Calculations on intermetallic LaPd2Cu3 in P6/mmm with DFT-r2SCAN yield an energy above hull of 21 meV/atom, a cohesive energy of 4.41 eV/atom, a states at Fermi level of 0.23 per eV per atom, an unenhanced Sommerfeld coefficient of 3.30 mJ/(mol K²) and a density of 9.03 g/cm³.
Calculations on La2AgAl4Ge3 in P-4m2 with DFT-r2SCAN yield an energy above hull of 135 meV/atom, a cohesive energy of 4.07 eV/atom, a states at Fermi level of 0.39 per eV per atom, an unenhanced Sommerfeld coefficient of 9.1 mJ/(mol K²) and a density of 5.69 g/cm³.
With r2SCAN+rVV10, we obtain for Ba6SbS4 in Cmcm an energy above hull of 32 meV/atom, a cohesive energy of 4.64 eV/atom, a states at Fermi level of 0.16 per eV per atom, an unenhanced Sommerfeld coefficient of 4.2 mJ/(mol K²), a density of 4.49 g/cm³ and a formation energy with spin-orbit coupling of -2.056 eV/atom.
With DFT-r2SCAN, we obtain for Zr2CTe in R3m an energy above hull of 19 meV/atom, a cohesive energy of 6.35 eV/atom, a states at Fermi level of 0.18 per eV per atom, an unenhanced Sommerfeld coefficient of 1.68 mJ/(mol K²), a density of 7.34 g/cm³ and a formation energy with spin-orbit coupling of -1.027 eV/atom.
With DFT-r2SCAN, we obtain for hexagonal Fe7C3 an energy above hull of 200 meV/atom, a cohesive energy of 5.35 eV/atom, a states at Fermi level of 0.46 per eV per atom, an unenhanced Sommerfeld coefficient of 10.9 mJ/(mol K²) and a density of 7.77 g/cm³. Experiment gives Fe7C3 (P63mc) a density of 7.61 g/cm³ (hexagonal, 300 K).
Calculations on the calcium nitride Ca2N in P-3m1 with r2SCAN+rVV10 yield an energy above hull of 0.0 meV/atom, a cohesive energy of 4.00 eV/atom, a states at Fermi level of 0.25 per eV per atom, an unenhanced Sommerfeld coefficient of 1.80 mJ/(mol K²) and a density of 2.19 g/cm³.
With DFT-r2SCAN, we obtain for intermetallic Hf8Pd3Zn in P4/mmm an energy above hull of 0.0 meV/atom, a cohesive energy of 5.83 eV/atom, a states at Fermi level of 0.55 per eV per atom, an unenhanced Sommerfeld coefficient of 15.6 mJ/(mol K²), a density of 12.98 g/cm³ and a formation energy with spin-orbit coupling of -0.443 eV/atom.
With DFT-r2SCAN, we obtain for intermetallic LaYNi10 in Pmmm an energy above hull of 2 meV/atom, a cohesive energy of 4.81 eV/atom, a states at Fermi level of 0.70 per eV per atom, an unenhanced Sommerfeld coefficient of 19.8 mJ/(mol K²) and a density of 8.28 g/cm³.
Calculations on Ba2RhSbO6 in Fm-3m with DFT-r2SCAN yield an energy above hull of 31 meV/atom, a cohesive energy of 4.99 eV/atom, a states at Fermi level of 0.19 per eV per atom, an unenhanced Sommerfeld coefficient of 4.4 mJ/(mol K²), a density of 7.36 g/cm³ and a formation energy with spin-orbit coupling of -2.076 eV/atom.
With DFT-r2SCAN, we obtain for the magnesium iridium phosphide Mg2Ir3P in R-3m an energy above hull of 24 meV/atom, a cohesive energy of 5.21 eV/atom, a states at Fermi level of 0.39 per eV per atom, an unenhanced Sommerfeld coefficient of 5.58 mJ/(mol K²), a density of 11.96 g/cm³ and a formation energy with spin-orbit coupling of -0.500 eV/atom.
With DFT-r2SCAN, we obtain for intermetallic YPd5Au2 in I4/mmm an energy above hull of 17 meV/atom, a cohesive energy of 4.43 eV/atom, a states at Fermi level of 0.35 per eV per atom, an unenhanced Sommerfeld coefficient of 6.56 mJ/(mol K²), a density of 12.61 g/cm³ and a formation energy with spin-orbit coupling of -0.494 eV/atom.
With DFT-r2SCAN, we obtain for intermetallic Sr3Pt2Ga3 in Cmcm an energy above hull of 27 meV/atom, a cohesive energy of 3.95 eV/atom, a states at Fermi level of 0.51 per eV per atom, an unenhanced Sommerfeld coefficient of 9.60 mJ/(mol K²), a density of 7.21 g/cm³ and a formation energy with spin-orbit coupling of -0.779 eV/atom.